Simulation summary

At the r2SCAN meta-GGA level, C on N's site next to Ca on Al's site in wurtzite AlN (space group P63mc) shows a metastable (+3/+2) triple donor level above the valence band of 0.57 eV, a metastable (+2/+1) double donor level above the valence band of 0.08 eV and a metastable (+1/0) donor level above the valence band of 0.11 eV. At the HSE06 hybrid DFT level, O on As's site next to Te on As's site in zinc-blende GaAs (space group F-43m) shows a metastable (+2/+1) double donor level above the valence band of 0.82 eV and a metastable (+2/+1) double donor level below the conduction band of 0.52 eV. At the r2SCAN meta-GGA level, a S–Ga defect pair (S_{O}–Ga_{i}) in beta-gallium oxide (remark: S_O–Ga_i(+7) may not be converged) shows a metastable (+7/+6) transition level above the valence band of 0.21 eV. At the r2SCAN meta-GGA level, O on P's site next to interstitial H in zinc-blende InP (space group F-43m) shows a metastable (+2/+1) double donor level above the valence band of 0.46 eV. At the r2SCAN meta-GGA level, an Al–vacancy defect pair (Al_{Ga}–V_{Ga}) in IGZO (space group P2/m) (an ordered alloy) (remark: the host may rearrange around Al_Ga–v_Ga(0); Al_Ga–v_Ga can rearrange into a lower defect) shows a metastable (0/-1) acceptor level above the valence band of 0.33 eV. At the r2SCAN meta-GGA level, a Cl–Cl defect pair (Cl_{S}–Cl_{S}) in zinc blende ZnS (space group F-43m) shows a metastable (+2/+1) double donor level above the valence band of 2.45 eV. According to HSE06 hybrid DFT, a Sb–vacancy defect pair (Sb_{Ge}–V_{Ge}) in argutite (germanium dioxide) (remark: the host may rearrange around Sb_Ge–v_Ge(+3); a lower state of Sb_Ge–v_Ge(+3) may be missing) has a metastable (+3/+2) triple donor level above the valence band of 1.32 eV and a metastable (+3/+2) triple donor level below the conduction band of 2.42 eV. According to r2SCAN meta-GGA, a Ge–Mg defect pair (Ge_{Si}–Mg_{Si}) in β-silicon nitride (space group P6_3/m) (remark: Ge_Si–Mg_Si(-4) has rearranged away from the named sites; some electrons of Ge_Si–Mg_Si(-4) may be the host's own; Ge_Si–Mg_Si(-4) may not be converged) has a metastable (-3/-4) transition level above the valence band of 3.58 eV. According to HSE06 hybrid DFT, a La–S defect pair (La_{Hf}–S_{O}) in monoclinic hafnium oxide (remark: the host may rearrange around La_Hf–S_O(+7); La_Hf–S_O(+7) may not be converged; a level of La_Hf–S_O may be missing) has a metastable (+7/+6) transition level above the valence band of 0.78 eV and a metastable (+7/+6) transition level below the conduction band of 4.91 eV. According to r2SCAN meta-GGA, a C–F defect pair (C_{Al}–F_{O}) in corundum (alumina) (remark: C_Al–F_O can rearrange into a lower defect) has a metastable (0/-1) acceptor level above the valence band of 4.65 eV and a metastable (-1/-2) double acceptor level above the valence band of 4.48 eV. According to HSE06 hybrid DFT, C on B's site next to Mg on B's site in h-BN (space group P63/mmc) has a metastable (0/-1) acceptor level above the valence band of 5.06 eV and a metastable (0/-1) acceptor level below the conduction band of 0.49 eV. According to HSE06 hybrid DFT, a vacancy–vacancy defect pair (V_{Hf}–V_{O}) in zircon-type hafnium silicate has a metastable (+1/0) donor level above the valence band of 1.12 eV, a metastable (+1/0) donor level below the conduction band of 6.12 eV, a metastable (0/-1) acceptor level above the valence band of 1.87 eV, a metastable (0/-1) acceptor level below the conduction band of 5.37 eV, a metastable (-1/-2) double acceptor level above the valence band of 1.57 eV and a metastable (-1/-2) double acceptor level below the conduction band of 5.68 eV. According to r2SCAN meta-GGA, a Na–vacancy defect pair (Na_{Zn}–V_{O}) in zinc oxide has a metastable (+1/0) donor level above the valence band of 1.40 eV and a metastable (0/-1) acceptor level above the valence band of 0.98 eV. At the r2SCAN meta-GGA level, a Ge–Y defect pair (Ge_{La}–Y_{La}) in hexagonal lanthanum oxide (space group P-3m1) shows a metastable (+1/0) donor level above the valence band of 3.25 eV. At the r2SCAN meta-GGA level, a Ge–O defect pair (Ge_{Y}–O_{i}) in C-type yttrium oxide (remark: Ge_Y–O_i(-1) is lower with its parts further apart) shows a metastable (0/-1) acceptor level above the valence band of 1.07 eV and a metastable (-1/-2) double acceptor level above the valence band of 3.41 eV.